Calculated properties

BaCdOS in P63mc | r²SCAN | magnetic moment per formula unit 0.00 μB
CuMoO4 (copper(II) molybdate) in Cmcm | mBJ (remark: other calculations of this phase find no net moment) | magnetic moment per formula unit 1.00 μB
MgMn5Se6 in C2/m | r²SCAN | magnetic moment per formula unit 0.00 μB
Tl2NiF6 in Fm-3m | r²SCAN | magnetic moment per formula unit 0.00 μB
La2ScTiO6 in Pm | PBEsol (remark: another spin order may be lower) | magnetic moment per formula unit 1.00 μB
Rb2SrBeI4Br2 in Cmc2_1 | r²SCAN | magnetic moment per formula unit 0.00 μB
VBiO3 in Pnma | HSE12 (remark: another spin order may be lower) | magnetic moment per formula unit 2.0 μB
CrFeAs4 in P2/m | r²SCAN | magnetic moment per formula unit 0.00 μB
BaZr2SeS3 in I4/mmm | r2SCAN+rVV10 | magnetic moment per formula unit 0.00 μB
UGa3 in P4/mmm | PBEsol (remark: not the ground state) | magnetic moment per formula unit 0.00 μB
Ba2CuTeO6 in C2/m | revTPSS (remark: in its own antiferromagnetic order) | magnetic moment per formula unit 0.00 μB
CdAlSbSe in Pmn21 | r²SCAN | magnetic moment per formula unit 0.00 μB
Cs2TlLuI6 in Fm-3m | HSEsol | magnetic moment per formula unit 0.00 μB
Ta2VMoO6 in R3 | r2SCAN+rVV10 (remark: another spin order may be lower) | magnetic moment per formula unit 3.03 μB
AmCl3 (americium(III) chloride) in P6_3/m | GAM | magnetic moment per formula unit 6.0 μB
TaVO4 in P-42_1m | PBE+U (remark: other calculations of this phase find no net moment) | magnetic moment per formula unit 2.00 μB
KMn4NCl6 in P3 | r2SCAN+U | magnetic moment per formula unit 0.00 μB
VNO5 in P4/n | r²SCAN | magnetic moment per formula unit 0.00 μB
RbBa2CeBr8 in P2/m | r2SCAN+U | magnetic moment per formula unit 1.00 μB
MoTc2Be in Fm-3m | r²SCAN | magnetic moment per formula unit 0.00 μB
YCrO3 (yttrium chromite) in R-3c | PBEsol+SOC (remark: not the ground state) | magnetic moment per formula unit 3.00 μB
Y5Ag2Bi in I4/mcm | r²SCAN | magnetic moment per formula unit 0.00 μB
NpIr2Ge2 in C2/m | r²SCAN | magnetic moment per formula unit 0.00 μB
KZnAlN2 in P3m1 | r²SCAN | magnetic moment per formula unit 0.00 μB
Cs3RbTe4 in Pm | r2SCAN+rVV10 | magnetic moment per formula unit 0.00 μB
MnPd3Cu4 in Immm | r²SCAN (remark: other calculations of this phase find no net moment) | magnetic moment per formula unit 4.58 μB
ZnAlAsSe in R3m | r²SCAN | magnetic moment per formula unit 0.00 μB
FeTa2Te6 in C2/m | r2SCAN+rVV10 | magnetic moment per formula unit 0.00 μB
LaCo2Ni2B4 in P-4 | r²SCAN | magnetic moment per formula unit 0.00 μB
MgWO3 in P-1 | r²SCAN | magnetic moment per formula unit 0.00 μB
RuRh4 in I4/m | r²SCAN | magnetic moment per formula unit 0.00 μB
BaVMoO6 in C2 | r2SCAN+U | magnetic moment per formula unit 1.00 μB